{"compound": "Sn3Si5Ge8", "space_group": "R3m", "method": "r2SCAN-L", "density of states within about 0.4 eV of the Fermi level [states/eV per atom]": 0.052}
{"compound": "VCo3", "space_group": "Pm-3m", "method": "r2SCAN+SOC", "density of states within about 0.4 eV of the Fermi level [states/eV per atom]": 0.790}
{"compound": "SnSTe", "space_group": "R3m", "system": "neutral Sn-on-Te antisite (3-fold site), 24-atom cell", "method": "WC", "density of states within about 0.4 eV of the Fermi level [states/eV per atom]": 0.391}
{"compound": "Hf3TiSe5Te3", "space_group": "P3m1", "method": "r2SCAN+rVV10", "density of states within about 0.4 eV of the Fermi level [states/eV per atom]": 0.257}